First-principles data

When p-type transport in InSn2Br5 [I4/mcm] is calculated with r2SCAN + spin-orbit coupling, the Seebeck coefficient (1e+18 cm⁻³ doping, 300 K) is 662 μV/K, the Seebeck coefficient (1e+19 cm⁻³ doping, 300 K) is 463 μV/K, the Seebeck coefficient (1e+20 cm⁻³ doping, 300 K) is 265 μV/K and the Seebeck coefficient (1e+21 cm⁻³ doping, 300 K) is 76 μV/K.
When holes in SrSnSe2 [Cm] is calculated with HSE06 + spin-orbit coupling, the Seebeck coefficient (1e+18 cm⁻³ doping, 300 K) is 308 μV/K, the Seebeck coefficient (1e+19 cm⁻³ doping, 300 K) is 132 μV/K and the Seebeck coefficient (1e+20 cm⁻³ doping, 300 K) is 45 μV/K.
When conduction electrons in tristrontium tetraphosphate [P-1] is calculated with r2SCAN + spin-orbit coupling, the Seebeck coefficient (1e+18 cm⁻³ doping, 300 K) is -402 μV/K, the Seebeck coefficient (1e+19 cm⁻³ doping, 300 K) is -212 μV/K and the Seebeck coefficient (1e+20 cm⁻³ doping, 300 K) is -68 μV/K.
We ran r2SCAN + spin-orbit coupling on holes in Ag3HfF7 [Cm] (remark: The holes are so heavy that they may hop rather than move in bands, which the calculation assumes) and found that its Seebeck coefficient (1e+18 cm⁻³ doping, 300 K) is 803 μV/K, its Seebeck coefficient (1e+19 cm⁻³ doping, 300 K) is 605 μV/K, its Seebeck coefficient (1e+20 cm⁻³ doping, 300 K) is 406 μV/K and its Seebeck coefficient (1e+21 cm⁻³ doping, 300 K) is 208 μV/K.
We ran r2SCAN + spin-orbit coupling on electrons in Y3CuGeSe7 [P63] and found that its Seebeck coefficient (1e+18 cm⁻³ doping, 300 K) is -464 μV/K, its Seebeck coefficient (1e+19 cm⁻³ doping, 300 K) is -271 μV/K, its Seebeck coefficient (1e+20 cm⁻³ doping, 300 K) is -111 μV/K and its Seebeck coefficient (1e+21 cm⁻³ doping, 300 K) is -20 μV/K.
We ran HSE06 + spin-orbit coupling on conduction electrons in RbOH·H2O [Cmc21] and found that its Seebeck coefficient (1e+18 cm⁻³ doping, 300 K) is -390 μV/K, its Seebeck coefficient (1e+19 cm⁻³ doping, 300 K) is -201 μV/K and its Seebeck coefficient (1e+20 cm⁻³ doping, 300 K) is -62 μV/K.
When electrons in Nd2Ti2O5S2 [I4/mmm] is calculated with HSE06, the Seebeck coefficient (1e+18 cm⁻³ doping, 300 K) is -560 μV/K, the Seebeck coefficient (1e+19 cm⁻³ doping, 300 K) is -362 μV/K, the Seebeck coefficient (1e+20 cm⁻³ doping, 300 K) is -171 μV/K and the Seebeck coefficient (1e+21 cm⁻³ doping, 300 K) is -30 μV/K.
We ran r2SCAN + spin-orbit coupling on p-type transport in LaY2TaO7 [Cmcm] and found that its Seebeck coefficient (1e+18 cm⁻³ doping, 300 K) is 584 μV/K, its Seebeck coefficient (1e+19 cm⁻³ doping, 300 K) is 387 μV/K, its Seebeck coefficient (1e+20 cm⁻³ doping, 300 K) is 197 μV/K and its Seebeck coefficient (1e+21 cm⁻³ doping, 300 K) is 68 μV/K.
We ran HSE06 + spin-orbit coupling on holes in MgTi4(PO4)6 [R-3] and found that its Seebeck coefficient (1e+18 cm⁻³ doping, 300 K) is 617 μV/K, its Seebeck coefficient (1e+19 cm⁻³ doping, 300 K) is 419 μV/K, its Seebeck coefficient (1e+20 cm⁻³ doping, 300 K) is 225 μV/K and its Seebeck coefficient (1e+21 cm⁻³ doping, 300 K) is 48 μV/K.
We ran HSE06 + spin-orbit coupling on p-type transport in BaAgInF6 [P312] (remark: The holes are so heavy that they may hop rather than move in bands, which the calculation assumes) and found that its Seebeck coefficient (1e+18 cm⁻³ doping, 300 K) is 832 μV/K, its Seebeck coefficient (1e+19 cm⁻³ doping, 300 K) is 634 μV/K, its Seebeck coefficient (1e+20 cm⁻³ doping, 300 K) is 436 μV/K and its Seebeck coefficient (1e+21 cm⁻³ doping, 300 K) is 237 μV/K.
We ran HSE06 + spin-orbit coupling on conduction electrons in As2TeSe2 [R-3m] and found that its Seebeck coefficient (1e+18 cm⁻³ doping, 300 K) is -346 μV/K, its Seebeck coefficient (1e+19 cm⁻³ doping, 300 K) is -165 μV/K, its Seebeck coefficient (1e+20 cm⁻³ doping, 300 K) is -72 μV/K and its Seebeck coefficient (1e+21 cm⁻³ doping, 300 K) is -31 μV/K.
We ran r2SCAN + spin-orbit coupling on p-type transport in Sr2Mg3H10 [C2/m] and found that its Seebeck coefficient (1e+18 cm⁻³ doping, 300 K) is 593 μV/K, its Seebeck coefficient (1e+19 cm⁻³ doping, 300 K) is 396 μV/K, its Seebeck coefficient (1e+20 cm⁻³ doping, 300 K) is 209 μV/K and its Seebeck coefficient (1e+21 cm⁻³ doping, 300 K) is 66 μV/K.
We ran r2SCAN + spin-orbit coupling on conduction electrons in NaTaN2 [R-3m] and found that its Seebeck coefficient (1e+18 cm⁻³ doping, 300 K) is -564 μV/K, its Seebeck coefficient (1e+19 cm⁻³ doping, 300 K) is -367 μV/K, its Seebeck coefficient (1e+20 cm⁻³ doping, 300 K) is -181 μV/K and its Seebeck coefficient (1e+21 cm⁻³ doping, 300 K) is -59 μV/K.
When conduction electrons in Ba3Sc2O6 [I4/mmm] is calculated with r2SCAN + spin-orbit coupling, the Seebeck coefficient (1e+18 cm⁻³ doping, 300 K) is -543 μV/K, the Seebeck coefficient (1e+19 cm⁻³ doping, 300 K) is -344 μV/K, the Seebeck coefficient (1e+20 cm⁻³ doping, 300 K) is -148 μV/K and the Seebeck coefficient (1e+21 cm⁻³ doping, 300 K) is -21 μV/K.
When holes in HgCdTe2 [Cm] is calculated with HSE06 + spin-orbit coupling, the Seebeck coefficient (1e+18 cm⁻³ doping, 300 K) is 421 μV/K, the Seebeck coefficient (1e+19 cm⁻³ doping, 300 K) is 242 μV/K, the Seebeck coefficient (1e+20 cm⁻³ doping, 300 K) is 100 μV/K and the Seebeck coefficient (1e+21 cm⁻³ doping, 300 K) is 27 μV/K.
When holes in BaZr(AsO4)2 [C2/m] is calculated with r2SCAN + spin-orbit coupling, the Seebeck coefficient (1e+18 cm⁻³ doping, 300 K) is 727 μV/K, the Seebeck coefficient (1e+19 cm⁻³ doping, 300 K) is 528 μV/K, the Seebeck coefficient (1e+20 cm⁻³ doping, 300 K) is 331 μV/K and the Seebeck coefficient (1e+21 cm⁻³ doping, 300 K) is 139 μV/K.